[PET-MAD-S 1.6 (machine-learned potential)] LuAgSSe (I41md): conventional cell volume = 354.6 Å³, number of atoms in the cell = 16